First-principles data

Task: estimate the MEAM (force field) result for WNi8 (I4/mmm).
Answer: cell volume V (Z = 2) 204.1 Å³

Q: What does RPBE give for TiCoSn (F-43m)?
A: The unit cell volume (12 atoms) is 216.2 Å³.

Task: estimate the DFT (r2SCAN) result for Al2BN2Sb (P3m1).
Answer: unit cell volume (12 atoms) 161.3 Å³

Task: estimate the r2SCAN+rVV10 result for Mn3GeTe4 (R-3m).
Answer: unit cell volume (hexagonal axes, 24 atoms) 591.8 Å³

Task: estimate the DFT (PBEsol) result for ZnTiPt6 (P4/mmm).
Answer: unit cell volume (Z = 1) 117.3 Å³

Task: estimate the optB86b-vdW result for ScInS2 (R-3m).
Answer: unit-cell volume (hexagonal axes) 267.0 Å³ and number of atoms in the cell 12

Task: estimate the DFT (r2SCAN) result for RhCu2Zn3 (Cmmm).
Answer: volume of the conventional unit cell (Z = 4) 307.4 Å³ and volume per atom 12.81 Å³

Task: estimate the DFT (r2SCAN) result for SrIn4P (Cmcm).
Answer: unit cell volume (Z = 4) 673.2 Å³ and volume per atom 28.05 Å³